Simulation summary

Q: What does r²SCAN+rVV10 give for amorphous Ge5Te81Se14 (remark: a learned potential made the glass; this method failed its lab check; its conductivities tend to be low)?
A: The 100 K thermal conductivity by the Allen-Feldman (AF) method is 0.132 W/(m K), the 150 K thermal conductivity by the Allen-Feldman (AF) method is 0.136 W/(m K), the 200 K thermal conductivity by the Allen-Feldman (AF) method is 0.138 W/(m K), the 250 K thermal conductivity by the Allen-Feldman (AF) method is 0.139 W/(m K), the 400 K thermal conductivity by the Allen-Feldman (AF) method is 0.140 W/(m K) and the 500 K thermal conductivity by the Allen-Feldman (AF) method is 0.140 W/(m K).

Q: What does r2SCAN give for the (011) surface of γ-Y2Si2O7 (P21/c) (ending in YO over O)?
A: The E − E_VBM of occupied surface states is 0.43 eV, the bulk CBM minus lowest unoccupied surface-state energy is 0.46 eV and the direction-averaged surface stress (tensile positive) is 1.1 N/m.

Task: estimate the r²SCAN+rVV10 result for NiBi3 (Pnma).
Answer: optical absorption per unit volume of a small spherical particle in water between 400 and 700 nm 11 μm²/μm³ and optical absorption per unit volume of a small spherical particle in water between 700 and 1350 nm 4.4 μm²/μm³

Q: What does r2SCAN give for PdTi3Se6 (No. 148)?
A: The Pd 4d partial density of states at the Fermi level per eV per Pd atom is 0.51, the Ti 3d partial density of states at the Fermi level per eV per Ti atom is 0.51 and the Se 4p partial density of states at the Fermi level per eV per Se atom is 0.16.

Q: What does r2SCAN give for K2CaMg2Te4 (No. 12)?
A: The theoretical electronic band gap is 2.56 eV.

Q: What does a hydrogen-like model (on r²SCAN+rVV10's band mass) give for the point defect P(O) in orthorhombic antiperovskite Ba3SiO (remark: a hydrogen-like estimate)?
A: The acceptor ionization energy is 0.01 eV and the deepest defect transition level, from the nearer of the VBM and CBM is 0.01 eV.

Task: estimate the r²SCAN+rVV10 result for TlAgHgBr4 (No. 11).
Answer: closest Hg–Br contact distance 2.55 Å, closest Ag–Br contact distance 2.57 Å and closest Tl–Br contact distance 3.27 Å

Task: estimate the HSE06 result for Na2Zn3SnP4 (No. 8).
Answer: theoretical minimum direct band gap 0.97 eV, theoretical fundamental gap including spin–orbit effects 0.97 eV and theoretical minimum direct band gap with spin-orbit coupling 0.97 eV